First-principles data

La3Ga5HfO14 (P321) | r2SCAN (on a learned potential's structures, which DFT didn't relax again where its forces were small, with any size correction from that potential's own relaxations) | Em (H_i, lowest-barrier path): 0.55 eV
Cu3AsTe4 (I-42m), ion: H, by: interstitial, directions: 1 | r2SCAN+rVV10 (on a learned potential's structures, which DFT didn't relax again where its forces were small, with any size correction from that potential's own relaxations) (remark: here with no correction for the supercell's size) | Em (H_i, lowest-barrier path): 0.23 eV